Computed values

According to HSE06, amorphous Ge30Sb13Se44.5S12.5 (remark: a learned potential made the glass) has a calculated gap without tail states of 1.980 eV.